Calculated properties

crystal, space group, functional, result
tiemannite (mercuric selenide), -, DFT (LDA), unit cell volume (8 atoms) 225.2 Å³
aluminum chromium telluride (Al8Cr3Te16), "P-3m1, trigonal", r2SCAN+rVV10, unit cell volume (27 atoms) 820.3 Å³
indium yttrium telluride (InYTe2), "R3m, rhombohedral", vdW-DF2, unit cell volume (hexagonal axes) 465.0 Å³; number of atoms in the cell 12
intermetallic Pt3PbSn5, "C2/c, monoclinic", DFT-r2SCAN, unit cell volume (Z = 4) 834.8 Å³; volume per atom 23.19 Å³
intermetallic SrScAl4, "F-43m, cubic", DFT-r2SCAN, unit cell volume 494.6 Å³; number of formula units Z 4
OsGe2 (osmium digermanide), "C2/m, monoclinic", DFT-r2SCAN, unit cell volume 188.4 Å³; number of formula units Z 4; volume per atom 15.70 Å³
barium lead bromide (Ba4PbBr10), "I4/m, tetragonal", AM05, unit cell volume (Z = 2) 1077 Å³
AgInTeS4, Imma, DFT-r2SCAN, unit cell volume 663.0 Å³; number of formula units Z 4; volume per atom 23.68 Å³
intermetallic Ti4FeZn, "P4/mmm, tetragonal", MACE-MPA-0 (machine-learned potential), unit cell volume (Z = 1) 92.70 Å³; volume per atom 15.45 Å³
barium strontium platinum germanide (BaSrPt2Ge6), "Amm2, orthorhombic", rev-vdW-DF2, unit cell volume 442.2 Å³; number of formula units Z 2; volume per atom 22.11 Å³
NbW3S7Se, "Pm, monoclinic", GFN1-xTB (tight binding), unit cell volume 204.4 Å³; number of formula units Z 1
indium rhodium sulfide (InRh5S8), "F-43m, cubic", DFT-r2SCAN, unit cell volume 1015 Å³; number of formula units Z 4